crystal  symmetry  functional  plasma frequency along a [eV]  plasma frequency along b [eV]  plasma frequency along c [eV]  highest plasma frequency of any direction [eV]
As3Se4  C2/m, no. 12  r2SCAN+rVV10  3.95  3.09  1.68  4.04